DFT results

Task: estimate the PET-OMAD-S (machine-learned potential) result for Pb2Si3Ge5 (space group R3m).
Answer: lowest optical phonon frequency at Γ (imaginary shown as negative) 17.79 cm^-1

Q: What does DFT-PBEsol give for cubic SnO2 (space group Pa-3) ([110]–[001] shear strain: +0.75%)?
A: The lowest optical phonon frequency at Γ (imaginary shown as negative) is 93.75 cm^-1.

Task: estimate the DFT-PBEsol result for hafnium titanium vanadium nitride (Hf2TiVN2) (space group Pm).
Answer: lowest optical phonon frequency at Γ (imaginary shown as negative) 91.71 cm^-1, electron-phonon interaction constant lambda 0.299 and mean free path of electrons at room temperature 4.932 nm

Q: What does SevenNet-l3i5 (machine-learned potential) give for VF3 (space group Pm-3m)?
A: The lowest optical phonon frequency at Γ (imaginary shown as negative) is 155.9 cm^-1.

Task: estimate the PET-MAD-S 1.6 (machine-learned potential) result for Ti2Sn3C5 (space group P3m1).
Answer: lowest optical phonon frequency at Γ (imaginary shown as negative) 77.35 cm^-1, orientation-averaged phonon thermal conductivity at room temperature 45.96 W m-1 K-1, lattice thermal conductivity perpendicular to the c axis at room temperature 58.12 W m-1 K-1, lattice thermal conductivity in the c direction at room temperature 21.65 W m-1 K-1 and average κL at room temperature (isotopically pure) 55.26 W m-1 K-1

Task: estimate the DFT-PBEsol result for NaLiCuPS4 (space group I-4) ((001)-plane biaxial strain: +0.8%).
Answer: lowest optical phonon frequency at Γ (imaginary shown as negative) 66.36 cm^-1, average electronic part of the relative permittivity 5.795, long-wavelength refractive index n∞ averaged over polarisation directions 2.407 and birefringence (ne − no) -0.020

Q: What does DFT-HSE06 give for SiSn (space group P63mc) ((0001)-plane biaxial strain: +2%)?
A: The lowest optical phonon frequency at Γ (imaginary shown as negative) is 30.98 cm^-1.

Q: What does PET-MAD-S 1.6 (machine-learned potential) give for MgCu2SiSeTe3 (space group Cm) ((001)-plane biaxial strain: +1.5%)?
A: The lowest optical phonon frequency at Γ (imaginary shown as negative) is 55.22 cm^-1.

Q: What does MACE-MPA-0 (machine-learned potential) give for CsRbK2Cd4As4 (space group C2/m) (+1.2% strain applied along the [001] axis)?
A: The lowest optical phonon frequency at Γ (imaginary shown as negative) is 34.86 cm^-1.

Task: estimate the GFN1-xTB (tight binding) result for Ga5P2As3 (space group C2) (same cell size and shape as In5P2As3).
Answer: lowest optical phonon frequency at Γ (imaginary shown as negative) 77.00 cm^-1

Task: estimate the SG4 result for hafnium titanium indium carbide (Hf2TiInC) (space group P4/mmm).
Answer: lowest optical phonon frequency at Γ (imaginary shown as negative) 124.5 cm^-1

Q: What does DFT-PBEsol give for α-GeTe (space group R3m) (-0.5% biaxial strain in the (0001) plane)?
A: The lowest optical phonon frequency at Γ (imaginary shown as negative) is 81.60 cm^-1 and the lattice thermal conductivity in the c direction at room temperature is 3.752 W m-1 K-1.
In the lab, GeTe (rhombohedral, R3m) shows a thermal conductivity of 8 W/(m K) (300 K, total, p-type with high carrier concentration).

Q: What does DFT-PBEsol give for Cr2Co (space group Fd-3m) (-0.5% biaxial strain in the (111) plane)?
A: The lowest optical phonon frequency at Γ (imaginary shown as negative) is 141.9 cm^-1.

Q: What does DFT-PBEsol give for MgZn4S3Te2 (space group I-4m2)?
A: The lowest optical phonon frequency at Γ (imaginary shown as negative) is 33.50 cm^-1.

Task: estimate the DFT-r2SCAN result for Al6PAs3Sb2 (space group P-4m2).
Answer: lowest optical phonon frequency at Γ (imaginary shown as negative) 56.87 cm^-1, orientation-averaged phonon thermal conductivity at room temperature 38.47 W m-1 K-1, lattice thermal conductivity perpendicular to the c axis at room temperature 45.02 W m-1 K-1, lattice thermal conductivity in the c direction at room temperature 25.37 W m-1 K-1 and average κL at room temperature (isotopically pure) 39.17 W m-1 K-1

Q: What does DFT-PBEsol give for Ga2PAs (space group Pmn21)?
A: The lowest optical phonon frequency at Γ (imaginary shown as negative) is 71.46 cm^-1, the orientation-averaged phonon thermal conductivity at room temperature is 33.38 W m-1 K-1 and the average κL at room temperature (isotopically pure) is 34.15 W m-1 K-1.
In experiments on GaP0.5As0.5 (alloy, F-43m), the thermal conductivity is 0.14 W/(cm K), or 14 W/(m K) (polycrystal, 273 K, Te-, Se- or Si-doped, n = 2-4e18 cm-3).

Task: estimate the DFT-PBEsol result for LuB2C2 (space group I4/mcm).
Answer: lowest optical phonon frequency at Γ (imaginary shown as negative) 109.1 cm^-1, phonon resistivity ρph perpendicular to c at room temperature 14.54 μΩ·cm, phonon contribution to the c-axis resistivity at room temperature 15.58 μΩ·cm, electron-phonon interaction constant lambda 0.540 and mean free path of electrons at room temperature 9.447 nm

Q: What does DFT-PBEsol give for Te (space group R-3) (at 1.5 GPa)?
A: The lowest optical phonon frequency at Γ (imaginary shown as negative) is 67.24 cm^-1.

Task: estimate the DFT-PBEsol result for ScHOSe (space group P21/m).
Answer: lowest optical phonon frequency at Γ (imaginary shown as negative) 96.49 cm^-1, average electronic part of the relative permittivity 7.202 and long-wavelength refractive index n∞ averaged over polarisation directions 2.684

Q: What does DFT-r2SCAN give for Mg2HgZn5Te8 (space group P3m1)?
A: The lowest optical phonon frequency at Γ (imaginary shown as negative) is 15.38 cm^-1.

Task: estimate the DFT-PBEsol result for intermetallic TaAu3 (space group Pmmn).
Answer: lowest optical phonon frequency at Γ (imaginary shown as negative) 57.96 cm^-1

Q: What does DFT-PBEsol give for intermetallic Ti2Co3NiAl6 (space group I4mm)?
A: The lowest optical phonon frequency at Γ (imaginary shown as negative) is 152.2 cm^-1.

Task: estimate the DFT-PBEsol result for GaIn4N5 (space group I4/m).
Answer: lowest optical phonon frequency at Γ (imaginary shown as negative) -154.1 cm^-1

Q: What does SevenNet-0+D3(BJ) (machine-learned potential) give for C4O6 (space group P21/c) (remark: doubtful: it relaxed to a cell whose proportions differ from the given one's by over 8%)?
A: The lowest optical phonon frequency at Γ (imaginary shown as negative) is -30.38 cm^-1.